compound, space group, method, remark, highest zone-center phonon [cm⁻¹]
Cu2GaAlSe4, I-4, PBEsol, without LO-TO splitting, 342
InAu₅, "P6̄m2, no. 187", PET-MAD-S 1.6 (machine-learned potential), without LO-TO splitting, 153
Cu₃SiO₄, "I4̄2m, no. 121", r2SCAN, has imaginary modes; without LO-TO splitting, 863
Mg₆GeO₈, "Fm3̄m, no. 225", PET-OMAD-S (machine-learned potential), without LO-TO splitting, 594